Simulation summary

We ran HSE06 hybrid DFT on MgSiO3 [C2/m] and found that its theoretical band gap is 6.58 eV. In the lab, MgSiO3 (enstatite, Pbca) shows a band gap of 8.8 eV (300 K, normal-incidence specular reflectance).
We ran r2SCAN+rVV10 on silver tin telluride (Ag2SnTe3) [Cmc21] and found that its vibrational free energy (50 K) is 16 meV/atom, its vibrational free energy (100 K) is 6 meV/atom, its vibrational free energy (200 K) is -27 meV/atom, its vibrational free energy (298 K) is -73 meV/atom, its vibrational free energy (600 K) is -256 meV/atom and its vibrational free energy (1000 K) is -560 meV/atom.
When Sc4CBi2 [I4/mmm] is calculated with r2SCAN meta-GGA, the states at Fermi level with spin-orbit coupling is 0.71 per eV per atom.
When Zr2ZnGa2 intermetallic [C2/m] is calculated with r2SCAN meta-GGA, the electrons per atom (filled shells, Zr 4d) is 3.1, the band centre from the Fermi level (filled shells, Zr 4d) is -1.68 eV, the electrons per atom (filled shells, Zn 3d) is 9.9, the band centre from the Fermi level (filled shells, Zn 3d) is -7.58 eV, the electrons per atom (filled shells, Ga 4s) is 1.2 and the band centre from the Fermi level (filled shells, Ga 4s) is -6.86 eV.
When amorphous Si67C33 at 2.599 g/cm³ is calculated with r2SCAN+rVV10 (remark: a learned potential made the glass; this method failed its lab check; its conductivities tend to be low), the Allen-Feldman thermal conductivity at 300 K is 0.903 W/(m K) and the thermal diffusivity at 300 K is 0.466 mm²/s.
When CsBeSi3P5 [C2/c] is calculated with r2SCAN+rVV10, the formation energy is -0.45 eV per atom.
When C10H10F2N2O4 [P21] is calculated with r2SCAN+rVV10, the mean Bader charge (C) is 0.68 e, the mean Bader charge (H) is 0.19 e, the mean Bader charge (O) is -1.20 e, the mean Bader charge (N) is -1.31 e and the mean Bader charge (F) is -0.68 e.
When SnHfSSe3 [Cm] is calculated with r2SCAN+rVV10, the volume is 25.1 Å³ per atom.